DFT results

Within PBEsol+DMFT, Nb4N5 (space group I4/m, #87) (biaxially strained by -1.6% in the (001) plane) is found to have an electronic heat capacity coefficient γ of 3.942 mJ/(mol K²).